First-principles data

At the r2SCAN level, CuZr2S4 [Fd-3m] shows a magnetic moment of 0.00 μB per formula unit.

At the r2SCAN level, NbNpO4 [No. 15] shows a magnetic moment of 0.00 μB per formula unit.

At the r2SCAN level, Sc8Zn [No. 139] shows a magnetic moment of 2.85 μB per formula unit.

At the r2SCAN+U+rVV10 level, Br6CsKMn2 [No. 15] shows a magnetic moment of 0.00 μB per formula unit.

According to r2SCAN, Ga3N2 [P-4m2] has a magnetic moment of 0.00 μB per formula unit.

According to BEEF-vdW, YMn2Ge2 [I4/mmm] (remark: other calculations of this phase find no net moment) has a magnetic moment of 3.91 μB per formula unit.

At the r2SCAN level, CsLuCd3Te5 [P3m1] shows a magnetic moment of 0.00 μB per formula unit.

According to r2SCAN, Bi15O48Sc16W [No. 146] (remark: the magnetic order is undecided) has a magnetic moment of 3.00 μB per formula unit.